With DFT (PBEsol), we obtain for orthorhombic CaPtH4 (Immm) a volume of the conventional unit cell of 124.2 Å³ and a number of formula units Z of 2.

Calculations on orthorhombic Ga5NP3As (Imm2) with PET-OMat-S (machine-learned potential) yield a volume of the conventional unit cell of 385.6 Å³, a number of formula units Z of 2 and a volume per atom of 19.28 Å³.